{"compound": "monoclinic Rb₂KGdI₆", "space_group": "C2, #5", "method": "r2SCAN+rVV10", "VB effective density of states at 300 K [cm^-3]": 4.8e+19, "energy separation to the next valence band of the same spin [eV]": 0.10, "E_VBM − E_VBM(opposite spin) [eV]": 0.07}
{"compound": "trigonal Al₃P₂As", "space_group": "P3m1, #156", "method": "PET-OMat-S (machine-learned potential)", "wavenumber of the lowest-lying optical phonon at the Brillouin zone centre (negative if imaginary) [cm-1]": 74.93, "direction-averaged lattice contribution to the thermal conductivity at 300 K [W m⁻¹ K⁻¹]": 47.29, "in-plane (⊥ c) lattice thermal conductivity at 300 K [W m⁻¹ K⁻¹]": 54.33, "lattice thermal conductivity κ_L along c at 300 K [W m⁻¹ K⁻¹]": 33.19, "direction-averaged lattice contribution to the thermal conductivity at 300 K with every element isotopically pure [W m⁻¹ K⁻¹]": 47.29}
{"compound": "monoclinic Ba₆Te₃SeS₂", "space_group": "C2/m, #12", "method": "r2SCAN+rVV10", "phonon cutoff frequency [cm-1]": 207, "highest zone-centre LO frequency [cm-1]": 207, "average phonon frequency [cm-1]": 100, "first-moment Debye temperature [K]": 191, "largest frequency gap in the phonon band structure [cm-1]": 0, "ZPE [meV/atom]": 18.5}
{"compound": "orthorhombic Mn₂V₂Cr₃Ru", "space_group": "Pmmm, #47", "method": "DFT (PBEsol)", "remark": "doubtful", "mass density [g/cm3]": 8.234, "mean nearest-neighbor separation [angstrom]": 2.449, "unit-cell parameter a [angstrom]": 2.871, "cell length b [angstrom]": 4.087, "c lattice constant [angstrom]": 8.055, "average bond length from V to its 8 closest atoms [angstrom]": 2.486}
{"compound": "Pd₂As on an AlN(10-10) substrate", "method": "r2SCAN meta-GGA", "interface energy E_int [J m-2]": 2.05}
{"compound": "monoclinic Ti₃V₂O₉", "space_group": "C2/c, #15", "method": "r2SCAN+U", "ratio of bulk to shear moduli (K/G)": 2.19, "speed of sound (longitudinal) [km/s]": 8.90, "shear wave velocity [km/s]": 4.74, "average speed of sound [km/s]": 5.29, "θ_D [K]": 723, "κ_L,min [W m⁻¹ K⁻¹]": 2.1}
{"compound": "cubic MgZrNi₂", "space_group": "Fm-3m, #225", "system": "+0.75% shear strain between [001] and [110]", "method": "r2SCAN meta-GGA", "mean nearest-neighbor separation [angstrom]": 2.678, "minimum distance from Ni to its nearest neighbors [angstrom]": 2.678, "maximum first-shell Ni–neighbour separation r_max [angstrom]": 2.699}
{"compound": "rhombohedral Sr₃MgPtO₆", "space_group": "R-3c, #167", "method": "r2SCAN meta-GGA", "m_e* (DOS) [mₑ]": 20, "electron effective density of states (Nc) at 300 K [cm^-3]": 2.3e+21, "E_CB2 − E_CB1 [eV]": 0.00, "valence-band hole effective mass [mₑ]": 2.5, "hole density-of-states effective mass [mₑ]": 3.6, "VB effective density of states at 300 K [cm^-3]": 1.7e+20}
{"compound": "Ge2OF4", "space_group": "Cc", "method": "r2SCAN+rVV10", "remark": "elastically unstable", "elastic modulus c44 [GPa]": -6.3, "elastic modulus c55 [GPa]": 5.0, "elastic modulus c66 [GPa]": 11.4, "elastic modulus c15 [GPa]": 0.0, "elastic modulus c25 [GPa]": 1.4, "elastic modulus c35 [GPa]": -1.1}
{"compound": "cubic ThFe₄P₁₂", "space_group": "Im-3, #204", "system": "at 600 K", "method": "r2SCAN meta-GGA", "median group velocity v_g of the heat carriers [km/s]": 3.3, "median relaxation time τ of the heat carriers [ps]": 5.1}
{"compound": "hexagonal Nb₂Fe₃Al", "space_group": "P6₃/mmc, #194", "method": "HSE06 hybrid DFT", "cell volume per atom [Å³/atom]": 14.6}
{"compound": "tetragonal BaCu₂P₂(101)", "space_group": "I4/mmm, #139", "system": "11.3 Å film", "method": "HSE06 hybrid DFT", "WF [eV]": 4.65}
{"compound": "orthorhombic LiF", "space_group": "Pnma, #62", "method": "r2SCAN meta-GGA", "shear modulus of elasticity [GPa]": 18, "Young modulus [GPa]": 47, "lab value": "LiF (Fm-3m): shear modulus 51.5 GPa (isotropic-solid value), Young's modulus 110 GPa"}
{"compound": "beta-Si₃N₄", "system": "holes", "method": "HSE06 with spin–orbit coupling", "Seebeck coefficient S at T = 600 K and doping concentration 1e+18 cm⁻³ [μV K⁻¹]": 653, "Seebeck coefficient S at T = 600 K and doping concentration 1e+19 cm⁻³ [μV K⁻¹]": 455, "Seebeck coefficient S at T = 600 K and doping concentration 1e+20 cm⁻³ [μV K⁻¹]": 262, "Seebeck coefficient S at T = 600 K and doping concentration 1e+21 cm⁻³ [μV K⁻¹]": 107}
{"compound": "monoclinic LiTlHPO₃", "space_group": "C2, #5", "system": "chlorine substituting for oxygen, site 4c at 0.15 0.56 0.59", "method": "r2SCAN+rVV10 with HSE06 band edges", "zero-phonon transition energy for hole capture by the q = -1 defect [eV]": 2.95, "lattice relaxation energy for hole capture by the -1 charge state [eV]": 1.04, "free-to-bound emission peak (radiative hole capture, initial q = -1) [eV]": 1.91, "emission bandwidth at 300 K for hole capture by a center of charge -1 [eV]": 0.68}
{"compound": "RbLi2BrCl2", "space_group": "Immm", "system": "+1.6% uniaxial strain along [010]", "method": "DFT (PBEsol)", "cell volume per atom [Å³/atom]": 23.9}